First-principles data

| Formula | Space group | Theory | Remark | Magnetic moment [μB/formula unit] |
|---|---|---|---|---|
| V$_8$Ga | I4/mmm | r²SCAN | - | 0.00 |
| ThRu$_3$B$_2$ | P6/mmm | r2SCAN+rVV10 | - | 0.00 |
| monoclinic MoO$_2$ | - | B3LYP | in its own antiferromagnetic order | 0.00 |
| Co$_4$Ni$_3$ | P6$_3$/m | r²SCAN | - | 9.45 |
| LaCH | C2/m | r²SCAN | - | 0.00 |
| SrSnN$_2$ | R$\bar{3}$m | r²SCAN | - | 0.00 |
| Fe6CoPt | P4/mmm | PBEsol | - | 18.03 |
| CaMnAsH | P4/nmm | HSE06 | other calculations of this phase find no net moment | 3.85 |
| AgRh | P4/mmm | PBE | another spin order may be lower | 0.56 |
| KAc$_2$Te$_3$ | P6$_3$/mmc | r2SCAN+rVV10 | - | 0.00 |
| Ge$_2$Te$_3$ | R$\bar{3}$ | r2SCAN+rVV10 | - | 0.00 |
| Bi$_2$NiPtO$_8$ | P2/m | r2SCAN+U | - | 0.00 |
| HfWO$_5$ | P2$_1$/c | r2SCAN+rVV10 | - | 0.00 |
| Mg$_{14}$ZrV | Amm2 | r²SCAN | - | 0.00 |
| SrCaY2Co2Ru2Si4 | P4mm, #99 | r²SCAN | the magnetic order is undecided | 0.01 |
| double perovskite Ba2ScNbO6 | Fm-3m | r2SCAN+rVV10 | - | 0.00 |
| NaBa2La2Zn12 | I4/mmm | r2SCAN+rVV10 | - | 0.00 |
| Sc7Sb2Te2 | Imm2 | r²SCAN | - | 0.00 |
| L12 TiCo3 | Pm-3m | PBEsol | - | 2.66 |
| Tm$_2$PtO$_2$S$_2$Cl$_2$ | P$\bar{3}$m1 | vdW-DF-cx | 4f moments left out | 0.00 |
| Pb18Ti5WO36 | Cm | r2SCAN+rVV10 | the magnetic order is undecided | 0.00 |
| Ni$_2$MnGa | Fm$\bar{3}$m | BLYP | - | 4.11 |
| Ti$_3$Re$_2$AuHg | Cmmm | r²SCAN | - | 0.00 |
| ThTiO$_4$ | I4$_1$/a | r²SCAN | - | 0.00 |
| K$_2$Be$_5$H$_{12}$ | P1 | r²SCAN | - | 0.00 |
| Pd$_3$PtHg$_4$ | I4/mmm | r²SCAN | - | 0.00 |
| langasite-type Ba$_3$Ga$_3$NbSi$_2$O$_{14}$ | - | PBEsol | - | 0.00 |
| Cs$_3$NaFe$_{12}$O$_{20}$ | Fm$\bar{3}$ | r2SCAN+U | - | 0.00 |
| Lu$_2$B$_3$ | R$\bar{3}$m | r²SCAN | - | 0.00 |
| Mn$_5$Co$_8$Ge$_3$ | I4/mmm | r²SCAN | - | 23.01 |
| K4Si5 | I4 | r²SCAN | - | 0.00 |
| Fe$_2$CoSi | C2/m | r²SCAN | another spin order may be lower | 6.07 |